DFT results

Ba2FeSnO6 (space group Fm-3m, #225) by HSE → calculated band gap in one spin channel 3.06 eV